First-principles data

Q: What does r²SCAN give for Mg3Cd (P63/mmc)?
A: The nearest-neighbour bond length d(Mg–Cd) is 3.07 Å.